Task: estimate the MACE-MPA-0 (machine-learned potential) result for CoIn [Pm-3m].
Answer: unit cell volume 30.56 Å³ and number of formula units Z 1

Q: What does r2SCAN give for ScGa2Si [P4/mmm]?
A: The cell volume is 66.40 Å³ and the number of atoms in the cell is 4.